DFT results

Crystal & Symmetry & System & Functional & E$_{ads}$(H) from r2SCAN [eV] \\
\hline
CoZnZr & No. 74 & (011) surface, slab: large & r2SCAN & -0.96 \\